{"compound": "monoclinic Hf2Zr4Al3N3", "space_group": "No. 15", "method": "DFT-r2SCAN", "Hf-5d N(EF) per eV per Hf atom": 0.49, "Zr-4d N(EF) per eV per Zr atom": 0.58, "Al-3p N(EF) per eV per Al atom": 0.18, "N-2p N(EF) per eV per N atom": 0.054}
{"compound": "monoclinic Ti2Ta2Mo", "space_group": "No. 12", "method": "DFT-r2SCAN", "Ti-3d N(EF) per eV per Ti atom": 1.18, "Ta-5d N(EF) per eV per Ta atom": 0.90, "Mo-4d N(EF) per eV per Mo atom": 0.54}
{"compound": "orthorhombic TiGeTe3", "space_group": "No. 62", "method": "r²SCAN+rVV10", "Ti-3d N(EF) per eV per Ti atom": 0.23, "Ge-4s N(EF) per eV per Ge atom": 0.011, "Ge-4p N(EF) per eV per Ge atom": 0.016, "Te-5s N(EF) per eV per Te atom": 0.001, "Te-5p N(EF) per eV per Te atom": 0.043}
{"compound": "rhombohedral MnGeSe3", "space_group": "No. 148", "method": "r²SCAN+rVV10", "Mn-3d N(EF) per eV per Mn atom": 0.44, "Ge-4s N(EF) per eV per Ge atom": 0.013, "Ge-4p N(EF) per eV per Ge atom": 0.060, "Se-4p N(EF) per eV per Se atom": 0.48}
{"compound": "monoclinic La2Pt2Au3", "space_group": "No. 12", "method": "DFT-r2SCAN", "La-5d N(EF) per eV per La atom": 0.51, "La-4f N(EF) per eV per La atom": 0.064, "Pt-5d N(EF) per eV per Pt atom": 0.19, "Au-5d N(EF) per eV per Au atom": 0.054}
{"compound": "tetragonal Ba2EuO4", "space_group": "No. 139", "method": "DFT-r2SCAN", "Ba-5d N(EF) per eV per Ba atom": 0.002, "Eu-5d N(EF) per eV per Eu atom": 0.019, "Eu-4f N(EF) per eV per Eu atom": 0.70, "O-2p N(EF) per eV per O atom": 0.076}
{"compound": "tetragonal Y2ZnAl2", "space_group": "No. 127", "method": "DFT-r2SCAN", "Y-4d N(EF) per eV per Y atom": 0.59, "Zn-3d N(EF) per eV per Zn atom": 0.009, "Al-3p N(EF) per eV per Al atom": 0.21}
{"compound": "hexagonal CsRb4NaBi2", "space_group": "No. 187", "method": "r²SCAN+rVV10", "Bi-6s N(EF) per eV per Bi atom": 0.001, "Bi-6p N(EF) per eV per Bi atom": 0.31}
{"compound": "MgTa2Pd9", "space_group": "I4/mmm", "method": "DFT-r2SCAN", "Ta-5d N(EF) per eV per Ta atom": 0.41, "Pd-4d N(EF) per eV per Pd atom": 0.11}
{"compound": "CoPdGa2", "space_group": "P4/mmm", "method": "DFT-r2SCAN", "Co-3d N(EF) per eV per Co atom": 0.47, "Pd-4d N(EF) per eV per Pd atom": 0.21, "Ga-4s N(EF) per eV per Ga atom": 0.058, "Ga-4p N(EF) per eV per Ga atom": 0.18}
{"compound": "hexagonal LaPd4Zn6", "space_group": "No. 187", "method": "DFT-r2SCAN", "La-5d N(EF) per eV per La atom": 0.76, "La-4f N(EF) per eV per La atom": 0.074, "Pd-4d N(EF) per eV per Pd atom": 0.14, "Zn-3d N(EF) per eV per Zn atom": 0.007}
{"compound": "cubic PdGe2", "space_group": "No. 225", "method": "DFT-r2SCAN", "Pd-4d N(EF) per eV per Pd atom": 0.22, "Ge-4s N(EF) per eV per Ge atom": 0.092, "Ge-4p N(EF) per eV per Ge atom": 0.29}
{"compound": "tetragonal SrNi2Al9", "space_group": "No. 141", "method": "DFT-r2SCAN", "Sr-4d N(EF) per eV per Sr atom": 0.35, "Ni-3d N(EF) per eV per Ni atom": 0.33, "Al-3p N(EF) per eV per Al atom": 0.21}
{"compound": "ScTiZn2", "space_group": "P4/mmm", "method": "DFT-r2SCAN", "Sc-3d N(EF) per eV per Sc atom": 0.53, "Ti-3d N(EF) per eV per Ti atom": 0.64, "Zn-3d N(EF) per eV per Zn atom": 0.008}
{"compound": "Y2NbMnSi2", "space_group": "P-4m2", "method": "DFT-r2SCAN", "Y-4d N(EF) per eV per Y atom": 0.51, "Nb-4d N(EF) per eV per Nb atom": 0.67, "Mn-3d N(EF) per eV per Mn atom": 0.48, "Si-3p N(EF) per eV per Si atom": 0.17}
{"compound": "orthorhombic Sc4MgGe4", "space_group": "No. 62", "method": "DFT-r2SCAN", "Sc-3d N(EF) per eV per Sc atom": 0.90, "Ge-4s N(EF) per eV per Ge atom": 0.015, "Ge-4p N(EF) per eV per Ge atom": 0.22}